PBE+D3(BJ) predicts that bismuth vanadium sulfide (BiVS4) [P2/m] has a volume of the unit cell (Z = 1) of 121.2 Å³ and a volume per atom of 20.20 Å³.
r2SCAN gives intermetallic Ti6PtAu [Pm-3] a unit-cell volume of 129.5 Å³, a number of formula units Z of 1 and a volume per atom of 16.19 Å³.
PBE+D3(BJ) predicts that PtSSe [C2/m] has a unit cell volume of 225.7 Å³ and a number of atoms in the cell of 12.
r²SCAN+D4 gives ClO2 [Pbca] a volume of the unit cell of 375.6 Å³, a number of atoms in the cell of 24 and a volume per atom of 15.65 Å³.
PET-OMat-S (machine-learned potential) predicts that yttrium cobalt oxide (Y3CoO) [P4/mbm] has a conventional cell volume (Z = 2) of 207.6 Å³.
r²SCAN+rVV10 predicts that KLiHgBr4 [P21/m] has a volume of the conventional unit cell of 410.9 Å³ and a number of atoms in the cell of 14.
r²SCAN+rVV10 gives indium gallium nitride (In3GaN4) [I-42m] a unit-cell volume of 229.3 Å³ and a number of formula units Z of 2.
SevenNet-l3i5+D3(BJ) (machine-learned potential) gives SiI3 [C2/m] a cell volume (16 atoms) of 646.6 Å³ and a volume per atom of 40.41 Å³.